DFT results

1. Al2Ga (space group P-3m1, No. 164): DFT-PBEsol unit cell volume (Z = 1) 49.53 Å³, volume per atom 16.51 Å³
2. Mn3NiNd4O12 (space group P-1, No. 2): r²SCAN+U conventional cell volume 234.0 Å³, number of formula units Z 1